Simulation summary

According to r²SCAN, lithium tetraselenophosphate (Li₃PSe₄) in I4̄2m, #121 has a total magnetic moment per formula unit of 0.00 μB.
At the r2SCAN+rVV10 level, K₃Al₂(PO₄)₃ in Pna2₁, #33 shows a total magnetic moment per formula unit of 0.00 μB.
At the r2SCAN+rVV10 level, chromium(III) fluoride (CrF₃) in R3̄c, #167 (remark: in its own antiferromagnetic order) shows a total magnetic moment per formula unit of 0.00 μB.
According to r²SCAN, Ag₂GaBO₄ in I4̄, #82 has a total magnetic moment per formula unit of 0.00 μB.
According to r2SCAN+rVV10, KH3TeO4 in P21 has a total magnetic moment per formula unit of 0.00 μB.
According to r2SCAN+U, NiCo3O8 in C2/m has a total magnetic moment per formula unit of 0.00 μB.
At the r²SCAN level, Cs₂CaH₄ in I4/mmm, #139 shows a total magnetic moment per formula unit of 0.00 μB.
At the r²SCAN level, LaTh in P4/mmm, #123 shows a total magnetic moment per formula unit of 0.00 μB.